Computed values

Calculations on Sc3Zr2Al in Cmmm with r²SCAN yield a density of states at the Fermi energy of 0.78 per eV per atom. With r²SCAN, we obtain for Mg5Ga12Al2 in C2/m a density of states at the Fermi energy of 0.29 per eV per atom. Calculations on Eu2O2S in P-3m1 with r²SCAN yield a density of states at the Fermi energy of 0.55 per eV per atom. With r2SCAN+U, we obtain for NaV2Cl6 in C2/m a density of states at the Fermi energy of 0.31 per eV per atom. Calculations on Au3SbTe in R3m with r2SCAN+rVV10 yield a density of states at the Fermi energy of 0.046 per eV per atom. With r²SCAN, we obtain for YFe2SiP in I4mm a density of states at the Fermi energy of 0.51 per eV per atom. Calculations on La3Al2O7 in I4/mmm with r²SCAN yield a density of states at the Fermi energy of 0.19 per eV per atom. With r²SCAN, we obtain for Mn3RhSe6 in R3 a density of states at the Fermi energy of 0.26 per eV per atom. Calculations on Pd2In2Bi in P4/mbm with r²SCAN yield a density of states at the Fermi energy of 0.34 per eV per atom. With r²SCAN, we obtain for La2AuO4 in Cmce a density of states at the Fermi energy of 0.081 per eV per atom. With r2SCAN+rVV10, we obtain for BaInGeF in P4/nmm a density of states at the Fermi energy of 0.12 per eV per atom. Calculations on Sc6RuSb2 in P-62m with r²SCAN yield a density of states at the Fermi energy of 0.79 per eV per atom.